Ca3Ag2Al7 (R-3m), (10-11) surface, ending in half a plane of Ca over Al
functional: DFT-r2SCAN
mean in-plane tensile surface stress: 0.9 N/m

Ba2PtH6 (Cmce)
functional: DFT-r2SCAN
avg. Bader charge (Ba): 1.48 e
avg. Bader charge (Pt): -0.29 e
avg. Bader charge (H): -0.44 e